Computed values

| Formula | Space group | System | Functional | Remark | Result |
|---|---|---|---|---|---|
| ordered Sr0.5Ca0.5Te0.5Se0.5 | R3m, no. 160 | free carriers (electrons) | r²SCAN + SOC | - | Seebeck coefficient at 900 K and a carrier concentration of 1e+18 cm⁻³ -633 μV/K; Seebeck coefficient at 900 K and a carrier concentration of 1e+19 cm⁻³ -436 μV/K; Seebeck coefficient at 900 K and a carrier concentration of 1e+20 cm⁻³ -243 μV/K; Seebeck coefficient at 900 K and a carrier concentration of 1e+21 cm⁻³ -87 μV/K |
| ordered Mg0.25Hg0.5Cd0.25Te | I-42m, no. 121 | p-type conduction | r²SCAN + SOC | The undoped crystal's own electrons and holes change the coefficient by 10 μV/K or more up to 10¹⁸ per cm³ at 600 K and up to 10¹⁹ at 900 K, and the second set's often at heavier doping and lower temperature too. Those values, of which some even have their sign reversed, hang on the gap, and on giving electrons and holes the same relaxation time. r2SCAN usually makes a gap too narrow. HSE06 gives these bands a gap of 0.85 eV | Seebeck coefficient at 900 K and a carrier concentration of 1e+18 cm⁻³ -13 μV/K; Seebeck coefficient at 900 K and a carrier concentration of 1e+19 cm⁻³ 401 μV/K; Seebeck coefficient at 900 K and a carrier concentration of 1e+20 cm⁻³ 238 μV/K; Seebeck coefficient at 900 K and a carrier concentration of 1e+21 cm⁻³ 93 μV/K |
| arsenopyrite-type cobalt diantimonide | - | p-type conduction | HSE06 + SOC | - | Seebeck coefficient at 900 K and a carrier concentration of 1e+18 cm⁻³ 4 μV/K; Seebeck coefficient at 900 K and a carrier concentration of 1e+19 cm⁻³ 5 μV/K; Seebeck coefficient at 900 K and a carrier concentration of 1e+20 cm⁻³ 16 μV/K; Seebeck coefficient at 900 K and a carrier concentration of 1e+21 cm⁻³ 60 μV/K |
| ScNbO4 | Pnc2 | electrons | r²SCAN + SOC | - | Seebeck coefficient at 900 K and a carrier concentration of 1e+18 cm⁻³ -830 μV/K; Seebeck coefficient at 900 K and a carrier concentration of 1e+19 cm⁻³ -632 μV/K; Seebeck coefficient at 900 K and a carrier concentration of 1e+20 cm⁻³ -434 μV/K; Seebeck coefficient at 900 K and a carrier concentration of 1e+21 cm⁻³ -237 μV/K |
| praseodymium bromide | P6_3/m, no. 176 | free carriers (electrons) | DFT-HSE06 | - | Seebeck coefficient at 900 K and a carrier concentration of 1e+18 cm⁻³ -713 μV/K; Seebeck coefficient at 900 K and a carrier concentration of 1e+19 cm⁻³ -516 μV/K; Seebeck coefficient at 900 K and a carrier concentration of 1e+20 cm⁻³ -324 μV/K; Seebeck coefficient at 900 K and a carrier concentration of 1e+21 cm⁻³ -170 μV/K |
| LiBaZr2F11 | I4/m, no. 87 | free carriers (electrons) | HSE06 + SOC | The electrons are so heavy that they may hop rather than move in bands, which the calculation assumes | Seebeck coefficient at 900 K and a carrier concentration of 1e+18 cm⁻³ -885 μV/K; Seebeck coefficient at 900 K and a carrier concentration of 1e+19 cm⁻³ -686 μV/K; Seebeck coefficient at 900 K and a carrier concentration of 1e+20 cm⁻³ -488 μV/K; Seebeck coefficient at 900 K and a carrier concentration of 1e+21 cm⁻³ -292 μV/K |
| InVO2(SeO3)2 | Pm, no. 6 | free carriers (electrons) | HSE06 + SOC | - | Seebeck coefficient at 900 K and a carrier concentration of 1e+18 cm⁻³ -766 μV/K; Seebeck coefficient at 900 K and a carrier concentration of 1e+19 cm⁻³ -567 μV/K; Seebeck coefficient at 900 K and a carrier concentration of 1e+20 cm⁻³ -368 μV/K; Seebeck coefficient at 900 K and a carrier concentration of 1e+21 cm⁻³ -161 μV/K |
| magnesium gallate | P4_122, no. 91 | free carriers (electrons) | HSE06 + SOC | - | Seebeck coefficient at 900 K and a carrier concentration of 1e+18 cm⁻³ -484 μV/K; Seebeck coefficient at 900 K and a carrier concentration of 1e+19 cm⁻³ -289 μV/K; Seebeck coefficient at 900 K and a carrier concentration of 1e+20 cm⁻³ -119 μV/K |